Simulation summary

As2 Hg1 Rb4 (No. 166); r²SCAN+rVV10; unit cell volume (hexagonal axes): 872.1 Å³; number of atoms in the cell: 21
Mo2 Nb3 Pd1 (No. 123); r2SCAN meta-GGA; unit cell volume (6 atoms): 100.3 Å³
N1 W1 (No. 225); GGA-PBEsol; unit cell volume (Z = 4): 80.44 Å³
Pt1 Ta5 (No. 65); EAM (force field); unit cell volume: 214.2 Å³; number of formula units Z: 2; volume per atom: 17.85 Å³
Al3 B1 P4 (No. 160); GFN1-xTB (tight binding); unit cell volume (hexagonal axes): 459.9 Å³; number of atoms in the cell: 24
Ag1 Au1 In8 Pd2 (No. 89); GGA-PBEsol; unit cell volume (12 atoms): 249.1 Å³
Hf1 O4 Si1 (No. 31); MACE-MPA-0 (machine-learned potential); unit cell volume: 122.6 Å³; number of atoms in the cell: 12; volume per atom: 10.22 Å³
Cd1 O6 Pt1 Sn2 (No. 65); HSE06 hybrid DFT; unit cell volume (Z = 2): 250.0 Å³
Au3 Pd5 Th6 (No. 146); GGA-PBE; unit cell volume (hexagonal axes, 42 atoms): 994.6 Å³
Mg5 Y1 (No. 189); r2SCAN meta-GGA; unit cell volume (Z = 1): 146.9 Å³
Ga3 N1 P2 (No. 156); GGA-PBE; unit cell volume: 106.6 Å³; number of atoms in the cell: 6
K1 La1 O6 Ti2 (No. 38); SevenNet-l3i5+D3(BJ) (machine-learned potential); unit cell volume (20 atoms): 239.6 Å³
As1 Co2 O6 (No. 12); r2SCAN meta-GGA; unit cell volume: 191.3 Å³; number of formula units Z: 2; volume per atom: 10.63 Å³
Ge2 Pb1 Si1 Te5 (No. 156); rev-vdW-DF2; unit cell volume (9 atoms): 257.8 Å³
As2 Mg2 P4 Zn1 (No. 111); r2SCAN meta-GGA; unit cell volume: 195.4 Å³; number of formula units Z: 1; volume per atom: 21.71 Å³
andalusite-type Al2GeO5; r2SCAN meta-GGA; unit cell volume (Z = 4): 361.6 Å³
Au1 Ta1 Ti2 (No. 40); r2SCAN meta-GGA; unit cell volume (Z = 4): 268.6 Å³
Al1 N5 Sc4 (No. 166); MACE-MPA-0+D3(BJ) (machine-learned potential); unit cell volume (hexagonal axes): 318.6 Å³; number of formula units Z: 3; volume per atom: 10.62 Å³
Al1 Li1 O2 (No. 166); rigid-ion Morse (force field); unit cell volume (hexagonal axes): 119.4 Å³; number of atoms in the cell: 12; volume per atom: 9.949 Å³
Na1 Sb1 Se1 Te1 (No. 156); AM05; unit cell volume (4 atoms): 142.7 Å³; volume per atom: 35.69 Å³
K2C3O3N3H (Cmcm); r2SCAN meta-GGA; unit cell volume: 593.8 Å³; number of formula units Z: 4
Hf1 O6 Sr2 Ti1 (No. 12); GGA-PBEsol; unit cell volume: 252.4 Å³; number of formula units Z: 2
Al2 Cr1 Ge1 (No. 139); r2SCAN meta-GGA; unit cell volume: 120.2 Å³; number of formula units Z: 2
Ta2WNi (P4/mmm); GGA-PBEsol; unit cell volume: 61.49 Å³; number of formula units Z: 1